Calculated properties

compound  symmetry  functional  result  experiment
C15H9Br3N2O4S  P-1  r²SCAN+rVV10  energy above hull (E_hull) 306 meV per atom; energy of cohesion 5.03 eV per atom; mass per unit volume 2.30 g/cc  -
RbCrCl3  C2/c  r²SCAN+U+rVV10  energy above hull (E_hull) 0.0 meV per atom; mass per unit volume 3.12 g/cc  -
CoMnCrO4  P4122  r²SCAN+U  energy above hull (E_hull) 73 meV per atom; mass per unit volume 5.30 g/cc  -
Na5Bi(P2O7)2  P-1  DFT (r2SCAN)  energy above hull (E_hull) 1 meV per atom; energy of cohesion 4.88 eV per atom; mass per unit volume 3.68 g/cc; ΔE_f with SOC -2.318 eV per atom  -
C6H9N2O5P  Cc  r²SCAN+rVV10  energy above hull (E_hull) 149 meV per atom; energy of cohesion 4.82 eV per atom; mass per unit volume 1.69 g/cc  -
Rb2CaCu2Cl6  C2/m  r²SCAN+rVV10  energy above hull (E_hull) 46 meV per atom; energy of cohesion 3.64 eV per atom; mass per unit volume 3.08 g/cc  -
Bi2CuRuO6  P21/c  DFT (r2SCAN)  energy above hull (E_hull) 81 meV per atom; energy of cohesion 4.27 eV per atom; mass per unit volume 9.06 g/cc; ΔE_f with SOC -0.997 eV per atom  -
Sr(BrO3)2·H2O  C2/c  DFT (r2SCAN)  energy above hull (E_hull) 89 meV per atom; energy of cohesion 3.23 eV per atom; mass per unit volume 3.80 g/cc  density = 3.773 g/cm³
C14H21N3OS  P-1  r²SCAN+rVV10  energy above hull (E_hull) 132 meV per atom; energy of cohesion 4.59 eV per atom; mass per unit volume 1.29 g/cc  -
Cs2RbAg3P2  R-3m  r²SCAN+rVV10  energy above hull (E_hull) 33 meV per atom; energy of cohesion 2.75 eV per atom; mass per unit volume 5.06 g/cc  -
Cs2ScPu3O12  R-3m  DFT (r2SCAN)  energy above hull (E_hull) 48 meV per atom; energy of cohesion 5.43 eV per atom; mass per unit volume 6.38 g/cc; ΔE_f with SOC -2.786 eV per atom  -
C10H12MoO2S4  P-1  r²SCAN+rVV10  energy above hull (E_hull) 196 meV per atom; energy of cohesion 4.67 eV per atom; mass per unit volume 1.85 g/cc  -